Calculated properties

## L12 Pd3Sn (Pm-3m, #221)
vdW-DF3-opt2 results
unit-cell volume (Z = 1): 64.24 Å³